| crystal | symmetry | system | theory | longest Cu–neighbour distance in the first coordination sphere [Å] | lattice strain perpendicular to the (001) planes [%] |
|---|---|---|---|---|---|
| AgCuGa2Te3S | No. 8 | biaxially strained by -1.5% in the (001) plane | DFT (r2SCAN) | 2.275 | 1.787 |